Ag3AuTeSe (space group R3), +1.6% biaxial strain in the (0001) plane by HSE => strain normal to the (0001) plane -0.526 %
tetragonal K2HgSnSe4 (space group #121) by Boltzmann equation in r2SCAN => share of the lattice thermal conductivity that is tunnelling between modes at 300 K by the Boltzmann equation in r2SCAN 16.95 %, ratio of the best direction's lattice thermal conductivity to the worst's at 300 K by the Boltzmann equation in r2SCAN 2.59, lattice thermal conductivity in its worst direction at 300 K by the Boltzmann equation in r2SCAN 0.44 W/(m K), mean width of the phonons, as a share of their frequency, at 300 K by the Boltzmann equation in r2SCAN 6.74 %, mean lattice thermal conductivity at 300 K by the Boltzmann equation in r2SCAN 0.68 W/(m K)
monoclinic GaAl2Sb3 (space group #9), Sb interstitial by r2SCAN+rVV10 with HSE06 band edges => zero phonon line (electron capture at charge 0) 0.97 eV, relaxation energy (electron capture at charge 0) 0.28 eV, emission peak if radiative (electron capture at charge 0) 0.69 eV, emission width at 300 K (electron capture at charge 0) 0.29 eV
Sb contact on CdSe(000-1) by r²SCAN => interface energy 0.33 J/m²
LaSn3(111) (Pm-3m)/V3Si(111) (Pm-3n) interface by r2SCAN+rVV10 => work of separation 2.68 J/m², shortest distance across 2.68 Å, contact potential -0.12 eV
Sr5CaO6 (space group C2/m) by r²SCAN => electrons per atom (filled shells, O 2p) 5.4, band centre from the valence band top (filled shells, O 2p) -0.80 eV
tetragonal MoGeSi (space group #107) by r²SCAN => bulk modulus 196 GPa
tetragonal MgNi15Sn4 (space group #123) by r²SCAN => states at the Fermi level per eV per atom of its element (Ni 3d) 0.69, states at the Fermi level per eV per atom of its element (Sn 5s) 0.043, states at the Fermi level per eV per atom of its element (Sn 5p) 0.13